LuAlO3 (space group P6_3/mmc) / r2SCAN / cell volume (Z = 2): 112.9 Å³ / volume per atom: 11.29 Å³